Simulation summary

cesium hydrogen sulfate [No. 4] by DFT (r2SCAN) => density 3.32 g/cm³, energy above competing phases -25 meV/atom, cohesive energy 4.15 eV/atom [experiment: CsHSO4 (P21/c): density 3.352 g/cm³ (289 K)]
K2NaInF6 [Fm-3m] by DFT (r2SCAN) => density 3.52 g/cm³, energy above competing phases 10 meV/atom, cohesive energy 4.04 eV/atom
trilayer nickelate La438 by r2SCAN+U => density 6.87 g/cm³, energy above competing phases 122 meV/atom
Li2BeH4 [F-43m] by DFT (r2SCAN) => density 0.63 g/cm³, cohesive energy 2.47 eV/atom